Calculations on the (100) surface of ScZrAl in I4mm (11.0 Å film) with r2SCAN+SOC yield a work function of 3.5 eV. With r2SCAN, we obtain for trigonal Ge1 In1 Sb1 in P3m1 a volume of 26 Å³/atom. Calculations on monoclinic Al1 O5 Sr1 V1 in C2/c with r2SCAN yield a field gradient Vzz (Sr) of 9.60 ×10²¹ V/m², a field gradient's asymmetry (Sr) of 0.23, a quadrupole coupling size (Sr) of 70.8 MHz, a highest NQR line (Sr) of 11.8 MHz, a field gradient Vzz (Al) of -6.53 ×10²¹ V/m² and a field gradient's asymmetry (Al) of 0.28. Calculations on monoclinic La2 Mo3 O12 in C2/c (at 600 kelvin) with r2SCAN yield a frequency below which heat is carried in 100 nm grains (50%) of 46 cm-1 and a frequency below which heat is carried in 100 nm grains (90%) of 355 cm-1. With learned potential, on a structure that it relaxed and DFT didn't, we obtain for a (0001)-oriented surface of hexagonal Ga1 Ti6 Zn1 in P-6m2 an adsorption energy of CO by a learned potential, on a structure that it relaxed and DFT didn't of -3.07 eV. With r2SCAN, we obtain for orthorhombic B1 C1 Np1 in Cmcm a formation energy of -0.5 eV/atom. With r2SCAN, we obtain for orthorhombic Ba1 O8 Sr1 Y4 in Pmc21 an electrons per atom (filled shells, Ba 5p) of 5.9, a band centre from the valence band top (filled shells, Ba 5p) of -10.55 eV, an electrons per atom (filled shells, Y 4d) of 1.2, a band centre from the valence band top (filled shells, Y 4d) of -1.88 eV, an electrons per atom (filled shells, O 2p) of 5.1 and a band centre from the valence band top (filled shells, O 2p) of -1.30 eV. With r2SCANh, we obtain for orthorhombic Nb1 O4 Sb1 in Pna21 a calculated least direct gap of 3.80 eV. When Nb1 O4 Sb1 (Pna21) is measured, the band gap is 3.12 eV (powder). With r2SCAN+rVV10 shifted to the HSE06 gap, we obtain for LiPb2NpTe4 in P2/m a calculated onset above band gap of 0.16 eV, an onset of direct absorption at 10 per μm of 2.15 eV, a direct absorption at 589 nm of 8.6 per μm and an efficiency of an ideal solar cell 0.5 μm thick by direct absorption of 28.5 %. Calculations on triclinic Fe5 Mn2 in P-1 with r2SCAN yield a bulk modulus of 122 GPa. Calculations on a neutral Zr vacancy in orthorhombic CaZrO3 in Pnma (Zr-rich) with r2SCAN yield a change of net moment of 0.0 μB. With r2SCAN+rVV10, we obtain for monoclinic F1 N1 O3 Xe1 in P21/c a mean Bader basin volume (Xe) of 30.9 Å³, a mean Bader basin volume (N) of 5.3 Å³, a mean Bader basin volume (O) of 14.4 Å³ and a mean Bader basin volume (F) of 15.0 Å³.